Simulation summary

formula & space group & functional & minimum direct G0W0 band gap (r2SCAN starting point) [eV] & offset of the smallest direct gap above the band gap in G0W0 starting from r2SCAN [eV] \\
\hline
HfO(ClO2)2 & #21 & G0W0@r²SCAN & 5.99 & 0.17 \\
tripotassium arsenide & #194 & G0W0@r²SCAN & 0.99 & 0.03 \\